Computed values

Task: estimate the PET-MAD-S 1.6 (machine-learned potential) result for SnGe$_7$Si$_4$ (P1, #1).
Answer: volume of the conventional unit cell 273.3 Å³ and number of atoms in the cell 12

Task: estimate the r²SCAN+rVV10 result for Mg(ClO3)2·6H2O (P21/c).
Answer: volume of the conventional unit cell 536.8 Å³ and number of formula units Z 2

Task: estimate the PET-OMat-S (machine-learned potential) result for GaAl$_3$Hf$_8$N$_4$ (R$\bar{3}$m, #166).
Answer: volume of the conventional unit cell (hexagonal axes) 758.6 Å³ and number of atoms in the cell 48

Task: estimate the DFT-r2SCAN result for Al$_3$MgBa$_2$Ge$_4$ (P$\bar{4}$m2, #115).
Answer: volume of the conventional unit cell (Z = 1) 233.8 Å³

Task: estimate the DFT-PBE result for Ta$_2$ZrC$_3$ (Immm, #71).
Answer: volume of the conventional unit cell 140.7 Å³ and number of atoms in the cell 12

Q: What does r²SCAN+rVV10 give for Co$_3$NiS$_4$ (Pmn2$_1$, #31)?
A: The volume of the conventional unit cell is 276.5 Å³, the number of formula units Z is 2 and the volume per atom is 17.28 Å³.

Q: What does GAM give for ZrAg$_3$NaSe$_2$S$_2$ (Cmm2, #35)?
A: The volume of the conventional unit cell is 522.1 Å³, the number of formula units Z is 2 and the volume per atom is 29.00 Å³.

Q: What does DFT-r2SCAN give for Rb2MoO2F4 (Ama2)?
A: The volume of the conventional unit cell (Z = 4) is 601.9 Å³.

Task: estimate the DFT-HSE06 result for InAg$_2$BS$_4$ (I$\bar{4}$, #82).
Answer: volume of the conventional unit cell 324.9 Å³ and number of atoms in the cell 16

Task: estimate the DFT-PBE result for Sn3GeSi2 (Imm2).
Answer: volume of the conventional unit cell 342.4 Å³, number of formula units Z 2 and volume per atom 28.54 Å³

Task: estimate the DFT-r2SCAN result for Tc (Fm-3m).
Answer: volume of the conventional unit cell (4 atoms) 56.94 Å³

Q: What does DFT-r2SCAN give for Co$_5$Zr (Cmmm, #65) (remark: doubtful)?
A: The volume of the conventional unit cell is 148.7 Å³ and the number of atoms in the cell is 12.

Q: What does DFT-PBEsol give for Sc4TaTiCo6 (I4/mmm)?
A: The volume of the conventional unit cell is 342.0 Å³ and the number of atoms in the cell is 24.

Q: What does PET-OMat-S (machine-learned potential) give for Pt6GeSi2 (P-6)?
A: The volume of the conventional unit cell (Z = 1) is 136.7 Å³.

Task: estimate the r²SCAN+rVV10 result for CdCa$_3$Se$_4$ (I4/mmm, #139).
Answer: volume of the conventional unit cell (16 atoms) 400.8 Å³

Task: estimate the PBE+D3(BJ) result for Cs$_2$SiSe$_4$ (C2/m, #12).
Answer: volume of the conventional unit cell (Z = 4) 985.9 Å³